Simulation summary

r²SCAN+rVV10 run on K4Pa3ZrTe8 (space group R-3m) finished: principal component of the electric field gradient at the zirconium site = -2.43 ×10²¹ V/m², (V_xx − V_yy)/V_zz at the Zr site = 0.00, Zr NQCC (absolute value) = 10.3 MHz, frequency of the uppermost Zr NQR line = 3.10 MHz
DFT (r2SCAN) run on TbCu2Si2 (space group I4/mmm, no. 139) finished: spectral reflectance R(λ) at 450 nm = 48 %, spectral reflectance R(λ) at 550 nm = 46 %, spectral reflectance R(λ) at 633 nm = 54 %, spectral reflectance R(λ) at 650 nm = 54 %
r²SCAN+rVV10 run on 2H-molybdenum sulfide selenide (space group P63mc, no. 186), at T = 300 K finished: 50% thermal conductivity accumulation frequency = 83 1/cm, 90% thermal conductivity accumulation frequency = 143 1/cm
DFT (r2SCAN) run on Ca6TiO8 (space group Fm-3m, no. 225) finished: electron Fröhlich parameter α_e = 4.18, polaron binding energy E_pol (electron) = 318 meV, polaron effective mass m*_p (electron) = 6.1 m0, Frohlich coupling strength for holes = 4.55, hole polaron stabilization energy = 349 meV, polaron-renormalised hole mass = 9.7 m0
r²SCAN+SOC run on SrBi3O4Cl3 (space group I4mm, no. 107) finished: hole-band spin splitting = 0.00 meV, conduction-band spin splitting = 0.00 meV, conduction band spin splitting parameter α_c = 0.06 eV Å
DFT (r2SCAN) run on Ba2CuO2(BO3) (space group P63/m) finished: formation energy per atom = -2.23 eV/atom
r²SCAN+rVV10 run on amorphous Si22.5Ca16.3O61.2 (remark: a learned potential made the glass) finished: average Z*(Ca) = 2.35 e, average Z*(O) = -1.76 e, average Z*(Si) = 3.09 e
HSE03 run on BaNa2Y (space group P4/mmm, no. 123) (remark: doubtful: it relaxed to a cell whose proportions differ from the given one's by over 8%) finished: frequency of the lowest Γ-point optical mode (negative values denote imaginary frequencies) = 43.25 1/cm